According to vdW-DF2, CNb$_{2}$ (P$\bar{3}$m1) has a cell volume (Z = 1) of 44.84 Å³.
According to r²SCAN+rVV10, La$_{5}$Si$_{3}$ (I4/mcm) has a cell volume (32 atoms) of 892.8 Å³.
At the MACE-MPA-0 (machine-learned potential) level, HfSbTi (I4mm) shows a cell volume of 118.2 Å³ and a number of formula units Z of 2.
At the PET-MAD-S 1.6 (machine-learned potential) level, KRhSe2 (P-3m1) shows a cell volume (4 atoms) of 92.18 Å³.
According to PBEsol, MnCu2Sb (Fm-3m) has a cell volume (16 atoms) of 237.0 Å³ and a volume per atom of 14.81 Å³.
According to r²SCAN+rVV10, PbSn$_{3}$Te$_{4}$ (Pm$\bar{3}$m) has a cell volume (Z = 1) of 258.8 Å³.
According to r2SCAN, BaP$_{2}$Pd (Cmcm) has a cell volume of 456.0 Å³, a number of formula units Z of 4 and a volume per atom of 28.50 Å³.
At the PBEsol level, NZr$_{4}$ (Cmmm) shows a cell volume of 189.4 Å³ and a number of atoms in the cell of 10.
According to rVV10, As$_{2}$OS$_{2}$ (Cmc2$_{1}$) has a cell volume (Z = 4) of 408.1 Å³.
According to PET-MAD-S 1.6 (machine-learned potential), Ga7N5As2 (R3m) has a cell volume (hexagonal axes) of 612.9 Å³ and a number of formula units Z of 3.
At the LDA level, zinc blende Si$_{0.5}$Ge$_{0.5}$ shows a cell volume of 167.5 Å³ and a number of atoms in the cell of 8.
At the r2SCAN level, MgTi2Pt3 (P4/mmm) shows a cell volume (6 atoms) of 92.58 Å³.